DFT results

We ran r²SCAN+rVV10 on C12H16OSi (P21) and found that its mean Bader basin volume (H) is 6.8 Å³, its mean Bader basin volume (Si) is 4.5 Å³, its mean Bader basin volume (C) is 11.3 Å³ and its mean Bader basin volume (O) is 18.8 Å³.
We ran DFT-r2SCAN on Nb3Ta4 (I4/mmm, tetragonal) (remark: without LO-TO splitting) and found that its highest zone-center phonon frequency is 197 cm-1.